Simulation summary

cubic ScAuGe (F-43m)
functional: DFT (r2SCAN)
bulk elastic modulus: 108 GPa

tetragonal BaAg2Ge2 (I4/mmm)
functional: DFT (PBEsol)
bulk elastic modulus: 69 GPa

orthorhombic Ba3WO5Cl2 (Cmcm)
functional: DFT (r2SCAN)
bulk elastic modulus: 47 GPa

orthorhombic TiSnSb (Fddd)
functional: DFT (PBEsol)
bulk elastic modulus: 95 GPa

YCl4 (C2/m)
functional: r2SCAN+rVV10
bulk elastic modulus: 9 GPa

Sb2S (P-3m1)
functional: r2SCAN+D4
bulk elastic modulus: 33 GPa

Zr2MoGe6 (C222)
functional: DFT (r2SCAN)
bulk elastic modulus: 135 GPa

orthorhombic perovskite NdScO3
functional: optB86b-vdW
bulk elastic modulus: 169 GPa

orthorhombic Sc2PbSb (Cmcm)
functional: DFT (PBEsol)
bulk elastic modulus: 69 GPa

tetragonal ordered GaP0.6Sb0.4 (I-4m2)
functional: DFT (PBEsol)
bulk elastic modulus: 69 GPa

monoclinic Cr2TiS4 (C2/m)
functional: DFT (r2SCAN)
bulk elastic modulus: 79 GPa

orthorhombic BaLaAuTe3 (Cmcm)
functional: r2SCAN+rVV10
bulk elastic modulus: 39 GPa

BaAg2SnSe2S2 (C2)
functional: r2SCAN+rVV10
bulk elastic modulus: 40 GPa

SrFe4Al8 (I4/mmm)
functional: DFT (r2SCAN)
bulk elastic modulus: 96 GPa

tetragonal SrRuRhGe2 (I-4m2)
functional: DFT (r2SCAN)
bulk elastic modulus: 90 GPa

hexagonal YbHgSn (P6_3mc)
functional: DFT (r2SCAN)
bulk elastic modulus: 54 GPa

Y2Pd (Pnma)
functional: DFT (r2SCAN)
bulk elastic modulus: 64 GPa

Cs2WO4 (Pnma)
functional: DFT (r2SCAN)
bulk elastic modulus: 21 GPa

triclinic Mg24CrV5O30 (P-1)
functional: r2SCAN+U
bulk elastic modulus: 169 GPa

Sc2MnRh5B2 (P4/mbm)
functional: DFT (r2SCAN)
bulk elastic modulus: 199 GPa

monoclinic Zr2NiSi (P2_1/m)
functional: DFT (PBEsol)
bulk elastic modulus: 147 GPa

monoclinic TiAs2O7 (C2/c)
functional: DFT (r2SCAN)
bulk elastic modulus: 92 GPa

monoclinic Sc6SiSe5 (C2/m)
functional: DFT (r2SCAN)
bulk elastic modulus: 83 GPa

orthorhombic YBiSn2O7 (Imma)
functional: DFT (r2SCAN)
bulk elastic modulus: 181 GPa

orthorhombic MoNiRh (Imm2)
functional: DFT (r2SCAN)
bulk elastic modulus: 273 GPa

Ag5GaAl6 (C2/m)
functional: DFT (r2SCAN)
bulk elastic modulus: 96 GPa

Pb7SnTe8 (Fm-3m)
functional: r2SCAN+rVV10
bulk elastic modulus: 45 GPa

cubic Rb2KFeF6
functional: r2SCAN+U
bulk elastic modulus: 42 GPa

orthorhombic VCr2Ge (Ama2)
functional: DFT (r2SCAN)
bulk elastic modulus: 119 GPa

β′-NbRu
functional: DFT (r2SCAN)
bulk elastic modulus: 249 GPa

cubic Ba2ScZrO6 (Fm-3m)
functional: DFT (PBEsol)
bulk elastic modulus: 141 GPa

rhombohedral Sm2Mg2Zn15 (R-3m)
functional: DFT (r2SCAN)
bulk elastic modulus: 85 GPa